Computed values

Ba<sub>3</sub>LaGaIr<sub>2</sub>O<sub>12</sub> in R3m, rhombohedral
functional: DFT (r2SCAN)
remark: the magnetic order is undecided
total magnetic moment per formula unit: 0.00 μB